[r²SCAN+U] CaFe2O4 in Cmcm: rms displacement at 298 K (O, a) = 0.072 Å, rms displacement at 298 K (O, b) = 0.074 Å, rms displacement at 298 K (O, c) = 0.072 Å
[r²SCAN+D3(BJ)] YPSe4 in P-1, under an applied pressure of 1.5 GPa: lowest optical phonon at the zone centre (negative if imaginary) = 57.97 cm⁻¹
[r2SCAN] LiNb3O8 in Cm (remark: signs depend on the cell's orientation): piezoelectric strain coefficient (d11) = 1.1 pC/N, piezoelectric strain coefficient (d12) = 5.7 pC/N, piezoelectric strain coefficient (d13) = -7.9 pC/N, piezoelectric strain coefficient (d15) = 17.7 pC/N, piezoelectric strain coefficient (d24) = 9.2 pC/N, piezoelectric strain coefficient (d26) = -5.0 pC/N
[r2SCAN] TiMnB3 in Cmcm: energy of formation = -0.83 eV/atom
[r2SCAN] KNO2 in Cm: electronic permittivity = 2.05, ionic permittivity = 2.25, refractive index = 1.43, birefringence = 0.219, reflectance below the gap = 0.032, electronic polarisability = 4.48 Å³ per formula unit; vs experimental value: KNO2 (R-3m): refractive index 1.4 (at 589 nm, along c)
[r²SCAN+rVV10] Cs2GeI2Br2 in I4/mmm: field gradient Vzz (Cs) = -2.89 ×10²¹ V/m², field gradient's asymmetry (Cs) = 0.00, quadrupole coupling size (Cs) = 0.239 MHz, highest NQR line (Cs) = 0.051 MHz, field gradient Vzz (Ge) = 3.63 ×10²¹ V/m², field gradient's asymmetry (Ge) = 0.00
[HISS] Hf4Fe in I4/m: net moment = 0.14 μB/atom
[r²SCAN+rVV10] Ga2CrTe4 in P-3m1: absorption of a small sphere in water (400 to 700 nm) = 7.0 μm²/μm³, absorption of a small sphere in water (700 to 1350 nm) = 4.0 μm²/μm³